Simulation summary

Task: estimate the PBEsol result for Si: silicon with 3 Cu added and 1 Si removed, in charge state +1, structure a61171.
Answer: energy from the start -1.05 eV